First-principles data

Within Boltzmann equation in r2SCAN, with Dy's mass set to 88.9, YDyO2S (space group P3m1, no. 156) (temperature: 300, mass of: Dy, mass: 88.9) is found to have an average lattice thermal conductivity at 300 K (BTE, r2SCAN) with the atomic mass of one element changed of 16.33 W m-1 K-1, a r2SCAN Boltzmann-transport lattice thermal conductivity κl along the best-conducting direction at 300 K after mass substitution on one element of 18.00 W m-1 K-1, a r2SCAN BTE phonon thermal conductivity κph in the direction of poorest heat conduction at 300 K, with one element assigned a different mass of 12.98 W m-1 K-1, a ratio of maximum to minimum directional lattice thermal conductivity at 300 K from the Boltzmann transport equation with r2SCAN and an altered atomic mass for one element of 1.39, an isotopically pure average lattice thermal conductivity at 300 K (r2SCAN, BTE, one element's mass changed) of 16.42 W m-1 K-1 and a mean fractional linewidth ⟨Γ/ω⟩ at T = 300 K from the phonon BTE (r2SCAN, one element assigned a different mass) of 1.10 %.